First-principles data

AsBBa₃O₃ (P6₃/mmc, #194) / r2SCAN+rVV10 / volumetric mass density 4.99 g/cm3 / energy above the convex hull of competing phases -43 meV per atom / cohesive energy of the solid 5.65 eV atom⁻¹
Br₆CsLiPd (F4̄3m, #216) / r2SCAN+rVV10 / volumetric mass density 4.22 g/cm3 / cohesive energy of the solid 2.65 eV atom⁻¹ / N(E_F) 0.10 per eV per atom
CoILi₂O₆ (R3̄, #148), no spin / r2SCAN+U / volumetric mass density 5.29 g/cm3
GaIn₂N₃ (I4/mmm, #139) / r2SCAN meta-GGA / volumetric mass density 8.063 g/cm3 / nearest-neighbor distance averaged over all atoms 2.175 Å / a 3.222 Å / c 13.54 Å / ⟨d⟩ from the In site to its 6 NNs 2.290 Å